First-principles data

crystal & symmetry & theory & result \\
\hline
SrCeO3 & Pnma & DFT-PBEsol & unit-cell volume 312.6 Å³; number of formula units Z 4 \\
TiSnO4 & Pnc2 & rSCAN & unit cell volume 133.4 Å³; number of formula units Z 2 \\
orthorhombic Hf2Ti2CN3 & Pmm2 & DFT-PBE & volume of the conventional unit cell 87.30 Å³; number of formula units Z 1 \\
rhombohedral beryllium & R-3m & r2SCAN+rVV10 & unit-cell volume (hexagonal axes) 118.3 Å³; number of atoms in the cell 15 \\
monoclinic Sc3AsTe & P21/m & r2SCAN+rVV10 & volume of the unit cell 224.6 Å³; number of atoms in the cell 10 \\
Ruddlesden-Popper strontium orthostannate & I4/mmm & DFT-r2SCAN & unit-cell volume 207.8 Å³; number of formula units Z 2 \\
rhombohedral PbCd4S3Se2 & R3m & PET-OMAD-S (machine-learned potential) & volume of the conventional unit cell (hexagonal axes) 828.9 Å³; number of atoms in the cell 30 \\
Rb2AlGaS4 & C2 & DFT (LDA) & cell volume 474.0 Å³; number of formula units Z 2 \\
tetragonal HfZr3O8 & P-4m2 & DFT-r2SCAN & unit cell volume (12 atoms) 134.5 Å³ \\
tetragonal CdSnZn2Te4 & I-4 & DFT-PBEsol & unit-cell volume (16 atoms) 530.0 Å³ \\
monoclinic lead metavanadate & C2/m & PET-OMat-S (machine-learned potential) & unit cell volume 301.5 Å³; number of atoms in the cell 18 \\
hexagonal Sc2PbN & P63/mmc & DFT-PBEsol & volume of the conventional unit cell (Z = 2) 136.6 Å³; volume per atom 17.07 Å³ \\
BaGa2Se2Te2 & Cccm & DFT-r2SCAN & volume of the conventional unit cell 925.8 Å³; number of atoms in the cell 28 \\
tetragonal RbCaAs & P4/nmm & DFT (LDA) & unit cell volume (6 atoms) 193.8 Å³ \\
trigonal BaLa3Al8 & P3m1 & PET-MAD-S 1.6 (machine-learned potential) & cell volume 278.0 Å³; number of formula units Z 1 \\
orthorhombic La2PTe & Pmmn & PET-OMAD-S (machine-learned potential) & cell volume (8 atoms) 238.4 Å³ \\
PbCd2O4 & Pbam & DFT-r2SCAN & volume of the conventional unit cell 187.7 Å³; number of formula units Z 2 \\
cubic antiperovskite Ca3SnN & - & DFT-r2SCAN & unit-cell volume (5 atoms) 116.5 Å³ \\
RbKMg2F6 & Fm-3m & DFT-PBEsol & cell volume (40 atoms) 522.8 Å³ \\
monoclinic Cd4ZnTe5 & Cm & bond-order (force field) & cell volume 652.2 Å³; number of formula units Z 2 \\
rhombohedral Mg4PdZn2 & R-3m & HISS & conventional cell volume (hexagonal axes, Z = 3) 394.4 Å³ \\
NbZn5 & P4/mmm & DFT-r2SCAN & unit cell volume 175.7 Å³; number of atoms in the cell 12 \\
Zn3(BO3)2 & Pnnm & DFT-r2SCAN & cell volume (Z = 2) 208.3 Å³ \\
monoclinic La4PAsSb2 & P2/m & DFT (LDA) & unit cell volume 239.5 Å³; number of formula units Z 1; volume per atom 29.94 Å³ \\
LaPt5Al2 & I4/mmm & vdW-DF3-opt2 & unit cell volume (16 atoms) 265.5 Å³ \\
AuIn3As2Te2 & P-4m2 & DFT-HSE06 & unit-cell volume (Z = 1) 246.9 Å³ \\
monoclinic IrPt3Si4 & Pm & DFT-PBEsol & unit-cell volume (8 atoms) 117.6 Å³ \\
monoclinic Mg4ZnS4Se & Cm & DFT-PBEsol & volume of the unit cell 450.5 Å³; number of atoms in the cell 20 \\
trigonal Pt2STe3 & P3m1 & PBE+D3(BJ) & unit cell volume 131.8 Å³; number of atoms in the cell 6 \\
cubic TaIr & Pm-3m & DFT (LDA) & volume of the unit cell (2 atoms) 31.74 Å³ \\
hexagonal NbZrRuC & P-6m2 & DFT-r2SCAN & unit-cell volume (Z = 2) 116.9 Å³ \\
ZrCu4Mg & F-43m & r2SCAN-L & cell volume V 348.7 Å³; number of formula units Z 4 \\